formula, space group, case, lab value, theory, remark, result
YScIn2N4, P4mm, "(110) surface, 7.0 Å film", -, DFT-r2SCAN, -, surface energy per unit area 1.0 J m⁻²
Sr3CaIrO6, R-3c, "neutral Sr vacancy, Sr-rich", -, DFT-r2SCAN, "ends as Ca on Sr's site, 4.9 Å from a vacancy of Ca", change in net magnetic moment 2 μB
MgZrBi, P4/nmm, -, -, DFT-r2SCAN, -, DOS at EF 0.24 per eV per atom
La2OS2, P21/c, -, -, DFT-r2SCAN, -, mass density 5.22 g/cm^3; E_compound − E_competing phases -2 meV atom⁻¹; cohesive energy of the solid 6.32 eV/atom
BaNiSi3, Cmcm, -, -, DFT-r2SCAN, -, perceptual lightness L* 76; a* (CIELAB colour) 4; CIELAB yellow-blue coordinate b* 0.00; metric chroma C*ab 4
Sc2SbP, P63/mmc, -, -, DFT-r2SCAN, -, free-carrier plasma frequency 2.86 eV; Fermi-surface rms average of vF 5.45 ×10⁵ m/s; electrical resistivity times electron MFP 33.8 ×10⁻¹⁶ Ω m²; minimum unscreened plasma frequency 2.16 eV; highest plasma frequency ωp in any direction 3.15 eV; product of bulk resistivity and mean free path (ρ0λ) along the optimal axis 28.6 ×10⁻¹⁶ Ω m²
TiNb3S4Se4, P3m1, 6 GPa, -, r²SCAN+D3(BJ)-ATM, -, magnetic moment 0.2 Bohr magnetons per atom
In2GaN3, Cm, oxygen at the nitrogen position (ON), -, "the study of a defect (r²SCAN, against HSE06's band edges)", -, "energy of formation of the defect with the Fermi energy at the gap centre, in the growth limit that favours it -0.70 eV"
C2H6CsF2Ga, C2/c, -, -, r²SCAN+rVV10, -, average Bader volume of Cs 35.7 Å^3; average Bader volume of Ga 11.7 Å^3; average Bader volume of C 14.1 Å^3; average Bader volume of H 7.2 Å^3; average Bader volume of F 16.7 Å^3
LaZn2P2, P-3m1, -, -, DFT-r2SCAN, -, worst-axis resistivity scaling figure of merit ρ0 × λ 101 ×10⁻¹⁶ Ω m²
CuAu-type CuInS2, -, [110] axis strained uniaxially by +0.5%, -, rMS-RPBEl, -, total energy per atom referenced to zero strain 0.040 meV atom⁻¹; tension-positive uniaxial stress 0.224 GPa
ilmenite-type CdSnO3, -, "ruthenium at the cadmium position (RuCd), 1 of 8 replaced", "undoped CdSnO3 (ilmenite, R-3): band gap = 3.07 eV", DFT-r2SCAN, -, calculated largest energy gap near the Fermi level 1.887 eV; calculated HOMO-LUMO energy gap ΔEHL 0.000 eV
InGaZnO4, P2/m, "tin–vacancy defect pair (SnIn–VIn), modeled as an ordered alloy", -, DFT-HSE06, the host may rearrange around v_In(0), "pairing energy (neutral defects, positive = bound) 1.99 eV"
Sc3TiRu4, P4/mmm, -, -, DFT-r2SCAN, -, DOS at EF 0.60 per eV per atom
In2TeS2(001) surface, I41md, "outermost layer a half layer of In, subsurface Te and, on the other side, outermost layer a half layer of In, subsurface 2 S", -, r²SCAN+rVV10, -, mean surface excess energy per unit area 0.75 J m⁻²; average isotropic surface stress (positive = tensile) -0.1 N/m
ScSb(100) grown on AgAlSe2(110), -, -, -, r²SCAN+rVV10, this method failed a lab check: work of separation, interfacial work of separation 0.779 J m⁻²